First-principles data

r2SCAN run on CaZnGa₃ in #119 finished: formation energy relative to the convex hull = 0.0 meV atom⁻¹, cohesive energy = 2.85 eV per atom, density of states at the Fermi level = 0.19 per eV per atom, unrenormalised electronic heat capacity coefficient = 2.25 mJ/(mol K²), crystal density = 5.49 g/cm³
r2SCAN+U run on Rb3Cu2F6 in I4/mmm finished: formation energy relative to the convex hull = 94 meV atom⁻¹, density of states at the Fermi level = 0.17 per eV per atom, unrenormalised electronic heat capacity coefficient = 4.5 mJ/(mol K²), crystal density = 4.47 g/cm³
r2SCAN run on Rb₂PuTa₂O₇ in #139 finished: formation energy relative to the convex hull = 18 meV atom⁻¹, cohesive energy = 6.28 eV per atom, density of states at the Fermi level = 0.34 per eV per atom, unrenormalised electronic heat capacity coefficient = 9.7 mJ/(mol K²), crystal density = 8.18 g/cm³, formation energy per atom including spin-orbit coupling = -2.879 eV per atom
r2SCAN+rVV10 run on Sr₂Ag₂BiSb in #187 finished: formation energy relative to the convex hull = 4 meV atom⁻¹, cohesive energy = 3.38 eV per atom, density of states at the Fermi level = 0.006 per eV per atom, unrenormalised electronic heat capacity coefficient = 0.084 mJ/(mol K²), crystal density = 6.94 g/cm³, formation energy per atom including spin-orbit coupling = -0.777 eV per atom
r2SCAN run on Ti₆PtSb₂ in #189 finished: formation energy relative to the convex hull = 29 meV atom⁻¹, cohesive energy = 4.93 eV per atom, density of states at the Fermi level = 0.77 per eV per atom, unrenormalised electronic heat capacity coefficient = 16.29 mJ/(mol K²), crystal density = 7.41 g/cm³, formation energy per atom including spin-orbit coupling = -0.618 eV per atom
r2SCAN run on Ta₃Nb₄Co₆ in #166 finished: formation energy relative to the convex hull = 49 meV atom⁻¹, cohesive energy = 6.10 eV per atom, density of states at the Fermi level = 1.00 per eV per atom, unrenormalised electronic heat capacity coefficient = 30.7 mJ/(mol K²), crystal density = 11.36 g/cm³, formation energy per atom including spin-orbit coupling = -0.112 eV per atom
r2SCAN run on LaRhSi₂ in #11 finished: formation energy relative to the convex hull = 18 meV atom⁻¹, cohesive energy = 5.65 eV per atom, density of states at the Fermi level = 0.66 per eV per atom, unrenormalised electronic heat capacity coefficient = 6.20 mJ/(mol K²), crystal density = 6.46 g/cm³
r2SCAN run on Zr5Bi3N in P63/mcm finished: formation energy relative to the convex hull = 65 meV atom⁻¹, cohesive energy = 5.19 eV per atom, density of states at the Fermi level = 0.68 per eV per atom, unrenormalised electronic heat capacity coefficient = 14.40 mJ/(mol K²), crystal density = 9.66 g/cm³, formation energy per atom including spin-orbit coupling = -0.699 eV per atom
r2SCAN run on Zr₄Ir₇Si₆ in #229 finished: formation energy relative to the convex hull = 0.0 meV atom⁻¹, cohesive energy = 7.00 eV per atom, density of states at the Fermi level = 0.21 per eV per atom, unrenormalised electronic heat capacity coefficient = 8.3 mJ/(mol K²), crystal density = 11.89 g/cm³, formation energy per atom including spin-orbit coupling = -1.061 eV per atom
r2SCAN run on LuNiGa in #62 finished: formation energy relative to the convex hull = 0.0 meV atom⁻¹, cohesive energy = 4.61 eV per atom, density of states at the Fermi level = 0.55 per eV per atom, unrenormalised electronic heat capacity coefficient = 3.87 mJ/(mol K²), crystal density = 10.01 g/cm³
r2SCAN run on RhGa₁₂Al₆ in #2 finished: formation energy relative to the convex hull = 106 meV atom⁻¹, cohesive energy = 3.26 eV per atom, density of states at the Fermi level = 0.31 per eV per atom, unrenormalised electronic heat capacity coefficient = 13.9 mJ/(mol K²), crystal density = 5.43 g/cm³
r2SCAN run on HfZr2Ir2PdAl3 in Amm2 finished: formation energy relative to the convex hull = 12 meV atom⁻¹, cohesive energy = 6.16 eV per atom, density of states at the Fermi level = 0.42 per eV per atom, unrenormalised electronic heat capacity coefficient = 8.82 mJ/(mol K²), crystal density = 9.95 g/cm³, formation energy per atom including spin-orbit coupling = -0.955 eV per atom
r2SCAN run on Fe2CuAl3 in P4/mmm finished: formation energy relative to the convex hull = 44 meV atom⁻¹, cohesive energy = 4.21 eV per atom, density of states at the Fermi level = 0.61 per eV per atom, unrenormalised electronic heat capacity coefficient = 8.64 mJ/(mol K²), crystal density = 5.74 g/cm³
r2SCAN run on BaMg₁₀Al₂ in #69 finished: formation energy relative to the convex hull = 13 meV atom⁻¹, cohesive energy = 2.09 eV per atom, density of states at the Fermi level = 0.40 per eV per atom, unrenormalised electronic heat capacity coefficient = 12.2 mJ/(mol K²), crystal density = 2.32 g/cm³
r2SCAN run on HfCr₂ in #194 finished: formation energy relative to the convex hull = 107 meV atom⁻¹, cohesive energy = 4.34 eV per atom, density of states at the Fermi level = 0.57 per eV per atom, unrenormalised electronic heat capacity coefficient = 4.02 mJ/(mol K²), formation energy per atom including spin-orbit coupling = 0.102 eV per atom
r2SCAN run on Ba2CuAu3Al4 in P-4m2 finished: formation energy relative to the convex hull = 77 meV atom⁻¹, cohesive energy = 3.79 eV per atom, density of states at the Fermi level = 0.61 per eV per atom, unrenormalised electronic heat capacity coefficient = 14.4 mJ/(mol K²), crystal density = 7.73 g/cm³, formation energy per atom including spin-orbit coupling = -0.550 eV per atom
r2SCAN+U run on Sr2FeRhO6 in Fm-3m finished: formation energy relative to the convex hull = 0.0 meV atom⁻¹, density of states at the Fermi level = 0.26 per eV per atom, unrenormalised electronic heat capacity coefficient = 6.2 mJ/(mol K²), crystal density = 5.92 g/cm³
r2SCAN run on SrGa2Ge in Pnma finished: formation energy relative to the convex hull = 92 meV atom⁻¹, cohesive energy = 3.27 eV per atom, density of states at the Fermi level = 0.24 per eV per atom, unrenormalised electronic heat capacity coefficient = 2.28 mJ/(mol K²), crystal density = 5.43 g/cm³
r2SCAN+rVV10 run on BaPdBi in P-6m2 finished: formation energy relative to the convex hull = 0.0 meV atom⁻¹, cohesive energy = 3.92 eV per atom, density of states at the Fermi level = 0.69 per eV per atom, unrenormalised electronic heat capacity coefficient = 4.86 mJ/(mol K²), crystal density = 8.06 g/cm³, formation energy per atom including spin-orbit coupling = -0.835 eV per atom
r2SCAN run on Nb₂Pd₉Ga in #123 finished: formation energy relative to the convex hull = 44 meV atom⁻¹, cohesive energy = 4.81 eV per atom, density of states at the Fermi level = 0.76 per eV per atom, unrenormalised electronic heat capacity coefficient = 21.4 mJ/(mol K²), crystal density = 11.12 g/cm³
r2SCAN run on Ag5In2 in C2/c finished: formation energy relative to the convex hull = 36 meV atom⁻¹, cohesive energy = 2.75 eV per atom, density of states at the Fermi level = 0.31 per eV per atom, unrenormalised electronic heat capacity coefficient = 5.11 mJ/(mol K²), crystal density = 9.69 g/cm³
r2SCAN run on Ca2NiRuSi2 in P-4m2 finished: formation energy relative to the convex hull = 23 meV atom⁻¹, cohesive energy = 4.71 eV per atom, density of states at the Fermi level = 0.55 per eV per atom, unrenormalised electronic heat capacity coefficient = 7.74 mJ/(mol K²), crystal density = 4.32 g/cm³
r2SCAN run on MnCoZn in #156 finished: formation energy relative to the convex hull = 113 meV atom⁻¹, cohesive energy = 3.18 eV per atom, density of states at the Fermi level = 0.63 per eV per atom, unrenormalised electronic heat capacity coefficient = 4.41 mJ/(mol K²), crystal density = 7.80 g/cm³
r2SCAN run on YPd₄Sn₁₂ in #204 finished: formation energy relative to the convex hull = 77 meV atom⁻¹, cohesive energy = 3.79 eV per atom, density of states at the Fermi level = 0.44 per eV per atom, unrenormalised electronic heat capacity coefficient = 17.5 mJ/(mol K²), crystal density = 7.69 g/cm³, formation energy per atom including spin-orbit coupling = -0.278 eV per atom